Calculated properties

r²SCAN gives YPd₂Zn₉ in I4₁/amd, No. 141 a formation energy relative to the convex hull of 18 meV per atom, a cohesive energy of 2.52 eV atom⁻¹, a DOS(EF) of 0.44 per eV per atom, a Sommerfeld parameter γ from the bare DOS at EF of 12.4 mJ/(mol K²) and a mass per unit volume of 7.96 g/cc. r²SCAN predicts that MgZrPt₂ in Fm3̄m, No. 225 has a formation energy relative to the convex hull of 26 meV per atom, a cohesive energy of 5.72 eV atom⁻¹, a DOS(EF) of 0.50 per eV per atom, a Sommerfeld parameter γ from the bare DOS at EF of 4.68 mJ/(mol K²), a mass per unit volume of 12.13 g/cc and a ΔHf (incl. SOC) of -1.006 eV atom⁻¹. r²SCAN gives Mn₄NiZnN₂ in P6̄m2, No. 187 a formation energy relative to the convex hull of 101 meV per atom, a cohesive energy of 3.93 eV atom⁻¹, a DOS(EF) of 0.40 per eV per atom, a Sommerfeld parameter γ from the bare DOS at EF of 7.52 mJ/(mol K²) and a mass per unit volume of 6.78 g/cc. r²SCAN gives MnRuPtZn in F4̄3m, No. 216 a formation energy relative to the convex hull of 81 meV per atom, a cohesive energy of 4.53 eV atom⁻¹, a DOS(EF) of 0.59 per eV per atom, a Sommerfeld parameter γ from the bare DOS at EF of 5.52 mJ/(mol K²), a mass per unit volume of 12.54 g/cc and a ΔHf (incl. SOC) of -0.348 eV atom⁻¹. r2SCAN+rVV10 gives Na2MnCrTe4 in P2/m a formation energy relative to the convex hull of 22 meV per atom, a cohesive energy of 3.16 eV atom⁻¹, a DOS(EF) of 0.27 per eV per atom, a Sommerfeld parameter γ from the bare DOS at EF of 5.12 mJ/(mol K²), a mass per unit volume of 5.24 g/cc and a ΔHf (incl. SOC) of -0.719 eV atom⁻¹. r²SCAN gives VNi₄P₁₆ in C2/c, No. 15 a formation energy relative to the convex hull of 12 meV per atom, a cohesive energy of 4.04 eV atom⁻¹, a DOS(EF) of 0.31 per eV per atom, a Sommerfeld parameter γ from the bare DOS at EF of 15.1 mJ/(mol K²) and a mass per unit volume of 4.33 g/cc. r²SCAN gives MnCo₅Ga₄ in P4/mmm, No. 123 a formation energy relative to the convex hull of 12 meV per atom, a cohesive energy of 4.02 eV atom⁻¹, a DOS(EF) of 0.35 per eV per atom, a Sommerfeld parameter γ from the bare DOS at EF of 8.2 mJ/(mol K²) and a mass per unit volume of 8.92 g/cc. r²SCAN gives HfZr2Fe3 in P4/mmm a formation energy relative to the convex hull of 118 meV per atom, a cohesive energy of 5.35 eV atom⁻¹, a DOS(EF) of 0.38 per eV per atom, a Sommerfeld parameter γ from the bare DOS at EF of 5.34 mJ/(mol K²), a mass per unit volume of 9.21 g/cc and a ΔHf (incl. SOC) of -0.066 eV atom⁻¹.